DFT results

[HSE06] V2CrRbO7(210) surface [P2/c, monoclinic], top layer 2 O, then O, from the bulk band edges: surface IP = 7.70 eV
[HSE06] CaBa2O2F2(101) surface [I4/mmm, tetragonal], top layer CaO, then F, from the bulk band edges: surface IP = 4.55 eV
[r2SCAN] BiOSe(103) surface [I4/mmm, tetragonal], top layer half a plane of Bi, then OSe, from the bulk band edges: surface IP = 5.15 eV
[PBEsol] Al2InAs3(010) surface [Cc, monoclinic], film thickness 12.3 Å: surface IP = 5.19 eV
[HSE06] Ho2CuS2O14Te2(011) surface [P-1, triclinic], top layer half a plane of O, then half a plane of S2O2, O, half a plane of O and Ho, from the bulk band edges (remark: 4f levels left out): surface IP = 10.22 eV
[r2SCAN] Ga7BN8(001) surface [Cm, monoclinic], top layer N, then Ga2N, from the bulk band edges: surface IP = 5.77 eV
[r2SCAN] HfGd2O5(100) surface [Cmcm, orthorhombic], top layer HfGd2O5, then HfGd2O5, from the bulk band edges: surface IP = 5.36 eV
[r2SCAN] Tb2ZnS4 [Pnma], (101) surface (remark: 4f levels left out): surface IP = 5.85 eV
[HSE06] In2AsP [P-4m2], (100) surface, ending in InAs over InP, from the bulk band edges: surface IP = 5.35 eV
[r2SCAN] TiNbSbO6 [P-1], (001) surface, ending in half a plane of Sb over 2 O, from the bulk band edges: surface IP = 6.01 eV
[HSE06] MnScAsO(100) surface [P4/nmm, tetragonal], top layer MnScAsO, then MnScAsO, from the bulk band edges: surface IP = 4.13 eV
[PBEsol+D3(BJ)] AlIn2P3(010) surface [Cm, monoclinic], film thickness 12.2 Å: surface IP = 5.37 eV
[r2SCAN+U] MoScO4(011) surface [Pbcn, orthorhombic], top layer O, then O and 2 O, from the bulk band edges: surface IP = 5.81 eV
[r2SCAN+U] BaMnF4 [Cmc21], (100) surface, ending in half a plane of BaMnF4 over BaMnF4, from the bulk band edges: surface IP = 4.74 eV
[HSE06] olivine-type Ca2GeS4(100) surface, top layer Ca, then 2 S, from the bulk band edges: surface IP = 7.28 eV
[HSE06] HgAg2GeTe4(110) surface [I-4, tetragonal], top layer Te, then AgHg, from the bulk band edges: surface IP = 5.84 eV